Simulation summary

We ran r²SCAN+SOC on BiAuLi2 (F-43m) and found that its volume of the conventional unit cell (Z = 4) is 306.2 Å³ and its volume per atom is 19.14 Å³.